r2SCAN gives Cs3Ta(O2)4 in I-42m a m*_DOS (electrons) of 2.1 m_e, a 300 K effective density of conduction-band states NC of 7.8e+19 cm^-3, a gap to the next-higher conduction band of 0.24 eV, a valence-band hole effective mass of 9.5 m_e, a hole density-of-states effective mass of 13 m_e and an effective density of states in the valence band at 300 K of 1.2e+21 cm^-3.
r2SCAN gives monoclinic RuYbCa2O6 in P21/c a m*_DOS (electrons) of 15 m_e, a 300 K effective density of conduction-band states NC of 1.4e+21 cm^-3, a ΔE to next CB (same spin) of 0.28 eV, a valence-band hole effective mass of 4.0 m_e, a hole density-of-states effective mass of 3.9 m_e and an effective density of states in the valence band at 300 K of 1.9e+20 cm^-3.
r²SCAN+U gives tetragonal FeCoMg30O32 in P4/mmm a m*_DOS (electrons) of 12 m_e, a 300 K effective density of conduction-band states NC of 1e+21 cm^-3, a ΔE to next CB (same spin) of 1.05 eV, an E_CBM(opposite spin) − E_CBM of 0.80 eV, a hole density-of-states effective mass of 11 m_e and an effective density of states in the valence band at 300 K of 8.9e+20 cm^-3.
r2SCAN gives BaBi2Ga2O7 in C2 a m*_DOS (electrons) of 2.1 m_e, a 300 K effective density of conduction-band states NC of 7.5e+19 cm^-3, a gap to the next-higher conduction band of 1.03 eV, a valence-band hole effective mass of 4.8 m_e, a hole density-of-states effective mass of 9.0 m_e and an effective density of states in the valence band at 300 K of 6.8e+20 cm^-3.
r²SCAN+U+rVV10 gives Cs3VBr6 in R-3c a m*_DOS (electrons) of 8.5 m_e, a 300 K effective density of conduction-band states NC of 6.3e+20 cm^-3, a ΔE to next CB (same spin) of 0.00 eV, an E_CBM(opposite spin) − E_CBM of 1.24 eV, a valence-band hole effective mass of 13 m_e and a hole density-of-states effective mass of 10 m_e.
r²SCAN+rVV10 gives MnSe in P4/nmm a m*_DOS (electrons) of 2.1 m_e, a 300 K effective density of conduction-band states NC of 7.5e+19 cm^-3, a ΔE to next CB (same spin) of 0.00 eV, a valence-band hole effective mass of 0.91 m_e, a hole density-of-states effective mass of 1.5 m_e and an effective density of states in the valence band at 300 K of 4.5e+19 cm^-3.
r²SCAN+rVV10 predicts that trigonal Nb3SeCl7 in P3m1 has a m*_DOS (electrons) of 5.6 m_e, a 300 K effective density of conduction-band states NC of 3.3e+20 cm^-3, a gap to the next-higher conduction band of 0.67 eV, a valence-band hole effective mass of 8.3 m_e, a hole density-of-states effective mass of 10 m_e and an effective density of states in the valence band at 300 K of 8.3e+20 cm^-3.
r2SCAN gives monoclinic MoK2I4O14 in C2/c a m*_DOS (electrons) of 3.7 m_e, a 300 K effective density of conduction-band states NC of 1.8e+20 cm^-3, a gap to the next-higher conduction band of 0.05 eV, a valence-band hole effective mass of 5.0 m_e, a hole density-of-states effective mass of 6.0 m_e and an effective density of states in the valence band at 300 K of 3.7e+20 cm^-3.
r²SCAN+rVV10 gives monoclinic C12H8N2O4S in C2/c a m*_DOS (electrons) of 5.9 m_e, a 300 K effective density of conduction-band states NC of 3.6e+20 cm^-3, a gap to the next-higher conduction band of 0.00 eV, a valence-band hole effective mass of 2.5 m_e, a hole density-of-states effective mass of 2.5 m_e and an effective density of states in the valence band at 300 K of 1e+20 cm^-3.
r²SCAN+U predicts that triclinic MoY2CaO6 in P1 has a m*_DOS (electrons) of 10 m_e, a 300 K effective density of conduction-band states NC of 8.2e+20 cm^-3, a ΔE to next CB (same spin) of 0.95 eV, a valence-band hole effective mass of 16 m_e, a hole density-of-states effective mass of 14 m_e and an effective density of states in the valence band at 300 K of 1.3e+21 cm^-3.
r2SCAN gives trigonal ZrKRbF6 in P-31c a m*_DOS (electrons) of 1.3 m_e, a 300 K effective density of conduction-band states NC of 3.9e+19 cm^-3, a gap to the next-higher conduction band of 0.06 eV, a valence-band hole effective mass of 48 m_e, a hole density-of-states effective mass of 34 m_e and an effective density of states in the valence band at 300 K of 5.1e+21 cm^-3.
r2SCAN gives Nd2CuScS5 in Cmc21 a m*_DOS (electrons) of 2.7 m_e, a 300 K effective density of conduction-band states NC of 1.1e+20 cm^-3, a gap to the next-higher conduction band of 0.24 eV, a valence-band hole effective mass of 0.79 m_e, a hole density-of-states effective mass of 1.1 m_e and an effective density of states in the valence band at 300 K of 2.8e+19 cm^-3.